When C12H12ClNO5 (P21) is calculated with r²SCAN+rVV10, the cell volume is 595.8 Å³ and the number of atoms in the cell is 62.
We ran PBEsol on Sn2GeSi (Pmm2) and found that its conventional cell volume is 110.3 Å³ and its number of atoms in the cell is 4.
When TiVCr2N4 (titanium vanadium chromium nitride) (Pmmm) is calculated with PBEsol (remark: doubtful), the unit-cell volume (8 atoms) is 69.59 Å³.
We ran PET-OMAD-S (machine-learned potential) on Ga2PAs (P3m1) and found that its conventional cell volume is 85.44 Å³, its number of atoms in the cell is 4 and its volume per atom is 21.36 Å³.
When Ru2Ni2Co intermetallic (Immm) is calculated with PBEsol, the unit cell volume is 115.7 Å³ and the number of formula units Z is 2.
When AgCuSc2S4 (P3m1) is calculated with HSEsol, the cell volume V is 152.1 Å³ and the number of formula units Z is 1.
We ran r²SCAN+rVV10 on Tl2Hg3Br8 (thallium mercury bromide) (C2/m) and found that its cell volume V (Z = 2) is 892.3 Å³.
When Sc2NiGa3 intermetallic (P3m1) is calculated with r²SCAN+rVV10, the volume of the conventional unit cell is 100.6 Å³ and the number of atoms in the cell is 6.
When Sr2HfSnO6 (I4/m) is calculated with PBE, the volume of the unit cell (20 atoms) is 276.7 Å³.
When CsRbK2Cd4As4 (C2/m) is calculated with PBEsol, the volume of the unit cell (24 atoms) is 745.2 Å³.
We ran r2SCAN on ZrTiNi intermetallic (P4/nmm) and found that its unit cell volume is 98.66 Å³ and its number of formula units Z is 2.
We ran PBEsol on Zr2Ti3Cr intermetallic (R-3m) and found that its volume of the unit cell (hexagonal axes, Z = 3) is 314.8 Å³.
We ran RPBE on trigonal BaSi2 (P-3m1) and found that its unit cell volume is 79.59 Å³ and its number of atoms in the cell is 3.
We ran AM05 on KGeI2Br (P4/mmm) and found that its volume of the unit cell is 189.5 Å³ and its number of formula units Z is 1.
When MgZn3O4 (Cc) is calculated with r2SCAN, the volume of the unit cell is 379.3 Å³, the number of formula units Z is 4 and the volume per atom is 11.85 Å³.
We ran r²SCAN+rVV10 on Bi2Sn2Te3 (bismuth tin telluride) (R-3m) and found that its cell volume (hexagonal axes, Z = 3) is 683.3 Å³.